LiBiS2 (#166) by DFT-r2SCAN => electron mass (in the ab plane) 0.22 m_e, electron mass (along c) 17 m_e
Sr2ZnO3 (#62) by DFT-r2SCAN => electron mass (along b) 0.32 m_e, electron mass (along a) 0.37 m_e, electron mass (along c) 0.38 m_e
AcCoN3 (#12) by DFT-r2SCAN => electron mass (along b) 1.3 m_e, electron mass (at 4° from the normal to the ab plane) 1.4 m_e, electron mass (at 4° from a) 3.0 m_e
Rb2CuBrCl3 (#41) by r2SCAN+rVV10 => electron mass (along b) 2.7 m_e, electron mass (along a) 2.7 m_e
CuBrCl (Cmc21) by r2SCAN+rVV10 => electron mass (along a) 5.5 m_e, electron mass (along c) 6.6 m_e
ThS2Br2 (#2) by r2SCAN+rVV10 => electron mass (at 23° from [01−1]) 11 m_e, electron mass (at 22° from a) 19 m_e, electron mass (at 17° from [011]) 28 m_e
K2Ag2MgCl6 (R-3m) by r2SCAN+rVV10 => electron mass (in the ab plane) 0.33 m_e, electron mass (along c) 0.67 m_e
PdCrPaO6 (#163) by DFT-r2SCAN => electron mass (in the ab plane) 2.2 m_e, electron mass (along c) 1.9 m_e
KSc(C2O4)2·2H2O (P6222) by r2SCAN+rVV10 => electron mass (in the ab plane) 4.0 m_e, electron mass (along c) 14 m_e
Tl2SrBe2F8 (#5) by r2SCAN+rVV10 => electron mass (along a) 0.68 m_e, electron mass (along b) 0.70 m_e
NaNdP4O12 (#14) by DFT-r2SCAN => electron mass (at 13° from the normal to the ab plane) 0.65 m_e, electron mass (across that direction) 0.70 m_e
Ba2BiFeSe5 (Pnma) by r2SCAN+rVV10 => electron mass (along b) 1.9 m_e, electron mass (along c) 6.2 m_e, electron mass (along a) 16 m_e
SrHF (#62) by DFT-r2SCAN => electron mass (along a) 0.77 m_e, electron mass (along c) 1.3 m_e, electron mass (along b) 1.4 m_e
C10H14CrN2NaO8 (#15) by r2SCAN+rVV10 => electron mass (at 6° from a) 12 m_e
Lu3Mg2CrS8 (#166) by DFT-r2SCAN => electron mass (in the ab plane) 1.2 m_e, electron mass (along c) 2.3 m_e
AgIr(SO4)2 (#12) by DFT-r2SCAN => electron mass (along b) 0.69 m_e, electron mass (at 8° from a) 14 m_e, electron mass (at 8° from the normal to the ab plane) 49 m_e